thortveitite-type zinc pyrovanadate, (010) facet, top layer Zn, then 2 O, from the bulk band edges / r2SCAN meta-GGA / surface ionisation energy 7.50 eV
cubic MgZn7Se8 (space group F-43m), (100) facet, top layer half a layer of Zn, then 4 Se, from the bulk band edges / r2SCAN meta-GGA / surface ionisation energy 5.75 eV
orthorhombic SnTe (tin(II) telluride) (space group Pnma), (101) facet, top layer Sn, then Sn, from the bulk band edges / r²SCAN+rVV10 / surface ionisation energy 4.41 eV
orthorhombic Ag2GeO3 (silver metagermanate) (space group P212121), (011) facet, top layer Ag, then half a layer of Ag and O, from the bulk band edges / HSE06 hybrid DFT / surface ionisation energy 5.35 eV
monoclinic ReOF4 (rhenium(VI) oxytetrafluoride) (space group C2/c), (001) facet, top layer F (out of ReF2), then O, F, Re, 2 F, F, F, ReF (out of ReF2), F, O, O, F, ReF2, O, F, F, Re, F, 2 F, 2 F, F, Re, F, F, O, ReF2 and F, from the bulk band edges / HSE06 hybrid DFT / surface ionisation energy 8.05 eV
orthorhombic Y2HfO5 (space group Cmcm), (001) facet, top layer Y, then O, from the bulk band edges / HSE06 hybrid DFT / surface ionisation energy 5.22 eV
orthorhombic Bi2SiO5 (bismuth metasilicate) (space group Cmc21), (110) facet, top layer Bi, then O, from the bulk band edges / r2SCAN meta-GGA / surface ionisation energy 5.07 eV
trigonal Pr2RuI2 (space group P-3m1), (0001) facet / r²SCAN+rVV10 (remark: 4f levels left out) / surface ionisation energy 5.19 eV
GaVO4 (space group C2/m), (001) surface, ending in 2 O over GaO, from the bulk band edges / r2SCAN meta-GGA / surface ionisation energy 7.38 eV
triclinic Sr4SnN4 (space group P-1), (-113) facet / r²SCAN+rVV10 / surface ionisation energy 2.66 eV
CaV2O6·4H2O (space group P-1), (010) surface, ending in H over O (out of OH), H (out of OH), H and O, from the bulk band edges / HSE06 hybrid DFT / surface ionisation energy 7.51 eV
rhombohedral ZnTe (zinc telluride) (space group R-3m), freestanding sheet, 2 layers thick / DFT-LDA / surface ionisation energy 4.99 eV [lab value: ZnTe (F-43m): surface ionisation energy = 5.79 eV]
YAgSe2 (space group P212121), (010) surface, ending in Se over Se and YAg, from the bulk band edges / HSE06 hybrid DFT / surface ionisation energy 6.30 eV
trigonal KCdZn2(BO3)2F (space group P-31c), (0001) facet, top layer Zn, then BO3, from the bulk band edges / HSE06 hybrid DFT / surface ionisation energy 7.02 eV
monoclinic HfMoO4 (space group C2/m), (110) facet, top layer O, then Hf, from the bulk band edges / r²SCAN+U / surface ionisation energy 6.74 eV
monoclinic K3BAs2 (space group C2/c), (110) facet, top layer KAs, then K, from the bulk band edges / HSE06 hybrid DFT / surface ionisation energy 3.33 eV